We ran r2SCAN on Cu at infinite dilution in η-W3Fe3N (remark: it replaces Fe) and found that its dissolution enthalpy under solute-saturated conditions is 0.35 eV and its solute-induced volume change is -1.0 Å³ per solute atom.

We ran r²SCAN+rVV10 on Zn at infinite dilution in coloradoite (HgTe) (remark: it replaces Hg) and found that its dissolution enthalpy under solute-saturated conditions is 0.10 eV and its solute-induced volume change is -14.4 Å³ per solute atom.

We ran r2SCAN on Ni at infinite dilution in YMoC2 [Pnma] (remark: it replaces C) and found that its dissolution enthalpy under solute-saturated conditions is 1.62 eV and its solute-induced volume change is 7.6 Å³ per solute atom.

When In at infinite dilution in D019 WCo3 [P63/mmc] is calculated with r2SCAN (remark: it replaces W), the dissolution enthalpy under solute-saturated conditions is 1.42 eV and the solute-induced volume change is 5.3 Å³ per solute atom.